crystal; symmetry; system; functional; remark; result
Zn₂MoO₄(SeO₃); P2₁; -; r2SCAN meta-GGA; -; constant-volume specific heat (Cv, 298 K) 0.499 kJ/(kg K)
TlMnP₃O₉; Pnma; -; r2SCAN+U; -; mean atomic volume 15.2 Å^3/atom
SrCa₂Zn₂; C2/m; -; HISS; -; electronic density of states near the Fermi level (within about 0.4 eV) 0.665 states/eV per atom
Ba₂Sr₃CaMg₂Si₄O₁₆; P3m1; -; r2SCAN meta-GGA; has imaginary modes; "ε_inf 3.15; optical index n 1.78; n_max − n_min 0.041; normal-incidence reflectance below the band gap 0.078; electronic polarizability α_e 36.1 Å³ per formula unit; highest polar longitudinal optical phonon frequency 1083 cm⁻¹"
LaPdGeSi; Cmcm; -; r2SCAN meta-GGA; -; "Ge 4s orbital occupancy per atom 1.4; E_F-referenced center of mass of the occupied Ge 4s partial DOS -8.64 eV; Ge 4p orbital occupancy per atom 2.8; E_F-referenced center of mass of the occupied Ge 4p partial DOS -2.77 eV; Si 3p orbital occupancy per atom 2.7; E_F-referenced center of mass of the occupied Si 3p partial DOS -3.43 eV"
KAg₂YCl₆; R3; -; HSE06 hybrid DFT; -; "calculated smallest direct gap 4.08 eV; calculated E_gap with SO coupling 4.03 eV"
ScMnFe; Imma; -; r2SCAN meta-GGA; -; "shear modulus 48.8 GPa; modulus of elasticity 120 GPa; Poisson ratio (ν) 0.23; density 5.55 g/cm³; bulk modulus 73.8 GPa; universal elastic anisotropy index 0.35"
Pd₃Ag₂Bi; Cmmm; -; DFT-LDA; doubtful: it includes the strain energy of another functional's geometry; ΔE_f -0.11 eV per atom
CuSe₄S₂Br₂; P1̄; -; HSE06 hybrid DFT; -; calculated smallest direct gap 1.41 eV
BaBiBS₄; C2/m; Cr incorporated on the Bi sublattice (CrBi); r2SCAN with HSE06 band edges; -; "E_ZPL (electron capture, initial charge +2) 1.41 eV; classical electron capture barrier for charge state +2 0.00 eV"
Ca2Y3Te6; C2/m; -; r2SCAN+rVV10; -; "daylight transmittance of a 10 nm film 76 %; spectral width of the hyperbolic regime 0.03 eV; mean imaginary dielectric constant ε₂ due to interband transitions at wavelengths of 800 to 2500 nm 0.04"
Ga₂O₃(100) (β-gallia type) covered by W(110); -; -; r2SCAN+rVV10; this method failed a lab check: a work of adhesion's change between two substrates; "ideal work of separation 1.90 J m⁻²; W_ad (capped at 2γ_metal) 1.90 J m⁻²; equilibrium contact angle 121 deg"